C18H14ClNO2 (space group P2_1) / r2SCAN+rVV10 / effective hole mass parallel to b: 5.6 m_e / m_h* (2° from c): 6.1 m_e
Cu2InGaS4 (space group I-42m) / r2SCAN / in-plane (ab) hole effective mass: 0.77 m_e / m_h* along c: 1.1 m_e
Rb3Dy2ErS6 (space group C2/m) / r2SCAN+rVV10 / effective hole mass parallel to b: 0.64 m_e / hole mass along the a-axis: 0.64 m_e / hole effective mass perpendicular to the ab plane: 4.5 m_e
C14H28N2O4 (space group P-1) / r2SCAN+rVV10 / effective hole mass parallel to b: 2.7 m_e
BaZnPuO5 (space group C2/c) / r2SCAN / effective hole mass parallel to b: 12 m_e / hole mass m_h at 7 degrees from [10−1]: 17 m_e / hole effective mass along [101]: 34 m_e
Cs4Sr3Br10 (space group I4/mmm) / r2SCAN+rVV10 / in-plane (ab) hole effective mass: 4.8 m_e / m_h* along c: 5.1 m_e
PrTmS3 (space group P2_1/m) / r2SCAN / hole effective mass at 15° from the normal to the bc plane: 0.43 m_e / effective hole mass parallel to b: 1.3 m_e / m_h* (15° from c): 1.6 m_e
Sr3CoON2 (space group P4/mmm) / r2SCAN / in-plane (ab) hole effective mass: 0.42 m_e / m_h* along c: 2.6 m_e